DFT results

Task: estimate the GGA-PBE result for Au3AgSn4 [P2/m, #10].
Answer: volume of the unit cell 190.8 Å³ and number of formula units Z 1

Q: What does r²SCAN+U give for MnSnCl4 [Fdd2]?
A: The volume of the unit cell (48 atoms) is 1279 Å³.

Q: What does SevenNet-0 (machine-learned potential) give for orthorhombic TiNiSi [Pnma]?
A: The volume of the unit cell (12 atoms) is 158.6 Å³.

Task: estimate the GGA-PBEsol result for V3Ta5 [P4/mmm, #123].
Answer: volume of the unit cell (8 atoms) 127.2 Å³ and volume per atom 15.90 Å³

Task: estimate the SevenNet-0 (machine-learned potential) result for ScHfSnN [P-6m2, #187].
Answer: volume of the unit cell (8 atoms) 136.5 Å³

Task: estimate the GGA-PBE result for LiLaHfZrO6 [I-4, #82].
Answer: volume of the unit cell 268.8 Å³, number of formula units Z 2 and volume per atom 13.44 Å³

Task: estimate the r²SCAN result for La2InAlO6 [R-3].
Answer: volume of the unit cell (hexagonal axes) 373.5 Å³ and number of formula units Z 3

Task: estimate the CHGNet 0.3.0 (machine-learned potential) result for Mg2In3MnS8 [R-3m, #166].
Answer: volume of the unit cell (hexagonal axes, 42 atoms) 929.4 Å³

Task: estimate the GFN1-xTB (tight binding) result for WMoS3Se [P3m1].
Answer: volume of the unit cell 106.4 Å³ and number of atoms in the cell 6

Q: What does PET-OMAD-S (machine-learned potential) give for B5P2As2Sb [Imm2, #44]?
A: The volume of the unit cell is 269.8 Å³ and the number of atoms in the cell is 20.

Task: estimate the r²SCAN+rVV10 result for KTlRuBr6 [P-31c, #163].
Answer: volume of the unit cell (18 atoms) 576.2 Å³

Task: estimate the r²SCAN+rVV10 result for (N2Se2S)(CF3SO3) [P21/c].
Answer: volume of the unit cell (52 atoms) 787.8 Å³ and volume per atom 15.15 Å³

Q: What does HSE give for ErCuO2 [P63/mmc, #194]?
A: The volume of the unit cell is 238.6 Å³ and the number of atoms in the cell is 16.

Task: estimate the r²SCAN result for NiAuSe2 [P63/mmc, #194].
Answer: volume of the unit cell 163.5 Å³ and number of formula units Z 2

Task: estimate the PET-OMAD-S (machine-learned potential) result for Be5Hf [P6/mmm, #191].
Answer: volume of the unit cell (6 atoms) 60.33 Å³

Task: estimate the SevenNet-l3i5 (machine-learned potential) result for K2TlPO4 [I-42m].
Answer: volume of the unit cell (16 atoms) 296.6 Å³ and volume per atom 18.54 Å³

Task: estimate the PET-OMAD-S (machine-learned potential) result for CuInTe2 [I-42d, #122].
Answer: volume of the unit cell (Z = 4) 475.9 Å³

Q: What does r²SCAN give for SrLa2Sc2O7 [I4/mmm, #139]?
A: The volume of the unit cell is 341.3 Å³ and the number of formula units Z is 2.

Q: What does PET-MAD-S 1.6+D3(BJ) (machine-learned potential) give for InGa5N6 [P31m, #157]?
A: The volume of the unit cell (12 atoms) is 142.6 Å³.

Task: estimate the r²SCANh result for Zn8Se7S [F-43m, #216].
Answer: volume of the unit cell 1429 Å³ and number of formula units Z 4

Q: What does r²SCAN give for LaAuAs [P63/mmc, #194]?
A: The volume of the unit cell (Z = 2) is 143.6 Å³.

Q: What does SevenNet-l3i5 (machine-learned potential) give for CuNi2In [I-4m2, #119]?
A: The volume of the unit cell is 107.0 Å³ and the number of formula units Z is 2.

Q: What does r²SCAN+rVV10 give for Na3ScCl6 [P1, #1]?
A: The volume of the unit cell is 735.6 Å³ and the number of atoms in the cell is 30.

Task: estimate the PET-MAD-S 1.6 (machine-learned potential) result for ZnGeN2 [R3m, #160].
Answer: volume of the unit cell (hexagonal axes) 138.3 Å³ and number of formula units Z 3